Simulation summary

Formula & Space group & Functional & CIE 1976 lightness & CIE a* & CIE 1976 b* coordinate & CIELAB chroma \\
\hline
Zr2NbSn & P4/mmm & r2SCAN & 79 & 0.00 & 2 & 2 \\
Ba3Mg2Au4Ga2 & P-3m1 & r2SCAN & 85 & -2 & -2 & 4 \\
CuPtAsSe2 & Cmc21 & r2SCAN & 73 & -1 & 3 & 3 \\
YRh2Al5 & Immm & r2SCAN & 79 & -1 & 1 & 1 \\
Ni5Al & Cmmm & r2SCAN & 85 & 0.00 & 2 & 2 \\
YbZn13 & Fm-3c & r2SCAN & 87 & 0.00 & -2 & 2 \\
Lu4Ru7Ge6 & Im-3m & r2SCAN & 78 & 1 & 6 & 6 \\
V4MoFe & P4/mmm & r2SCAN & 82 & 0.00 & 3 & 3 \\